First-principles data

Mn2CoPd [P4/mmm] | DFT (r2SCAN) | cell volume V (4 atoms) 53.65 Å³ | volume per atom 13.41 Å³